Calculated properties

r2SCAN+rVV10 gives Ag₂SnTeS₂ in Cmc2₁ a vibrational entropy at 50 K of 63.0 J/(mol K), a vibrational entropy at 100 K of 123.0 J/(mol K), a vibrational entropy at 200 K of 206.4 J/(mol K), a vibrational entropy at 298 K of 261.6 J/(mol K), a vibrational entropy at 600 K of 363.0 J/(mol K) and a vibrational entropy at 1000 K of 438.6 J/(mol K).

DFT (r2SCAN) predicts that Ca₂RuH₆ in Fm3̄m has a vibrational entropy at 50 K of 6.3 J/(mol K), a vibrational entropy at 100 K of 27.0 J/(mol K), a vibrational entropy at 200 K of 71.1 J/(mol K), a vibrational entropy at 298 K of 108.0 J/(mol K), a vibrational entropy at 600 K of 203.4 J/(mol K) and a vibrational entropy at 1000 K of 296.1 J/(mol K).